Calculated properties

ZrFe2CP (Cmcm) by r²SCAN → C-site V<sub>zz</sub> -1.64 ×10²¹ V/m², asymmetry parameter η of the C EFG tensor 0.62, P-site V<sub>zz</sub> 2.22 ×10²¹ V/m², asymmetry parameter η of the P EFG tensor 0.09
AcTiO<sub>3</sub>Cl (C2/m, #12) by r²SCAN → Cl-site V<sub>zz</sub> -1.12 ×10²¹ V/m², asymmetry parameter η of the Cl EFG tensor 1, absolute value of the nuclear quadrupole coupling constant of chlorine 2.21 MHz, highest Cl NQR frequency 1.27 MHz
VFeRh<sub>2</sub> (I4/mmm, #139) by r²SCAN → Rh-site V<sub>zz</sub> 5.51 ×10²¹ V/m², asymmetry parameter η of the Rh EFG tensor 0.00
YIn<sub>3</sub>Te<sub>4</sub> (R-3m, #166) by r²SCAN+rVV10 → Y-site V<sub>zz</sub> -0.41 ×10²¹ V/m², asymmetry parameter η of the Y EFG tensor 0.00
Ca2ZnP2 (P21/c) by r²SCAN → Zn-site V<sub>zz</sub> 3.83 ×10²¹ V/m², asymmetry parameter η of the Zn EFG tensor 0.78, absolute value of the nuclear quadrupole coupling constant of zinc 11.3 MHz, highest Zn NQR frequency 3.10 MHz
C7H10FN3O3S (P-1) by r²SCAN+rVV10 → S-site V<sub>zz</sub> -1.32 ×10²¹ V/m², asymmetry parameter η of the S EFG tensor 0.36, absolute value of the nuclear quadrupole coupling constant of sulfur 2.22 MHz, highest S NQR frequency 1.13 MHz, F-site V<sub>zz</sub> 27.5 ×10²¹ V/m², asymmetry parameter η of the F EFG tensor 0.18
K<sub>2</sub>CrPN<sub>4</sub> (I-4, #82) by r²SCAN → N-site V<sub>zz</sub> 2.33 ×10²¹ V/m², asymmetry parameter η of the N EFG tensor 0.38, absolute value of the nuclear quadrupole coupling constant of nitrogen 1.15 MHz, highest N NQR frequency 0.971 MHz
Li<sub>3</sub>SrCrN<sub>3</sub> (R-3, #148) by r²SCAN → N-site V<sub>zz</sub> 1.04 ×10²¹ V/m², asymmetry parameter η of the N EFG tensor 0.79, absolute value of the nuclear quadrupole coupling constant of nitrogen 0.513 MHz, highest N NQR frequency 0.487 MHz
C<sub>16</sub>H<sub>8</sub>Br<sub>2</sub>F<sub>4</sub>N<sub>2</sub> (P-1, #2) by r²SCAN+rVV10 → N-site V<sub>zz</sub> -9.51 ×10²¹ V/m², asymmetry parameter η of the N EFG tensor 0.27, absolute value of the nuclear quadrupole coupling constant of nitrogen 4.70 MHz, highest N NQR frequency 3.84 MHz, Br-site V<sub>zz</sub> 85.2 ×10²¹ V/m², asymmetry parameter η of the Br EFG tensor 0.11
Rb<sub>2</sub>YUS<sub>4</sub> (P2/m, #10) by r²SCAN+rVV10 → Y-site V<sub>zz</sub> 2.21 ×10²¹ V/m², asymmetry parameter η of the Y EFG tensor 0.05
PdAgGa3 (C2/m) by r²SCAN → Pd-site V<sub>zz</sub> -2.14 ×10²¹ V/m², asymmetry parameter η of the Pd EFG tensor 0.17, absolute value of the nuclear quadrupole coupling constant of palladium 34.2 MHz, highest Pd NQR frequency 10.2 MHz, Ag-site V<sub>zz</sub> -6.72 ×10²¹ V/m², asymmetry parameter η of the Ag EFG tensor 0.71
CaB<sub>2</sub>S<sub>4</sub> (Cc, #9) by r²SCAN → Ca-site V<sub>zz</sub> 2.12 ×10²¹ V/m², asymmetry parameter η of the Ca EFG tensor 0.66, absolute value of the nuclear quadrupole coupling constant of calcium 2.09 MHz, highest Ca NQR frequency 0.428 MHz
C<sub>7</sub>H<sub>2</sub>BrF<sub>4</sub>NO (P-1, #2) by r²SCAN+rVV10 → O-site V<sub>zz</sub> 20.0 ×10²¹ V/m², asymmetry parameter η of the O EFG tensor 0.61, absolute value of the nuclear quadrupole coupling constant of oxygen 12.4 MHz, highest O NQR frequency 3.50 MHz, N-site V<sub>zz</sub> -11.0 ×10²¹ V/m², asymmetry parameter η of the N EFG tensor 0.54
Ti<sub>2</sub>S<sub>3</sub> (titanium sesquisulfide) (R-3, #148) by r²SCAN → S-site V<sub>zz</sub> 1.37 ×10²¹ V/m², asymmetry parameter η of the S EFG tensor 0.74, absolute value of the nuclear quadrupole coupling constant of sulfur 2.30 MHz, highest S NQR frequency 1.25 MHz
SrCa<sub>2</sub>F<sub>7</sub> (Cm, #8) by r²SCAN → Sr-site V<sub>zz</sub> 3.18 ×10²¹ V/m², asymmetry parameter η of the Sr EFG tensor 0.79, absolute value of the nuclear quadrupole coupling constant of strontium 23.5 MHz, highest Sr NQR frequency 3.70 MHz
Au<sub>3</sub>InAl (P2<sub>1</sub>/m, #11) by r²SCAN → In-site V<sub>zz</sub> -11.8 ×10²¹ V/m², asymmetry parameter η of the In EFG tensor 0.81, absolute value of the nuclear quadrupole coupling constant of indium 221 MHz, highest In NQR frequency 34.7 MHz, Al-site V<sub>zz</sub> -0.98 ×10²¹ V/m², asymmetry parameter η of the Al EFG tensor 0.58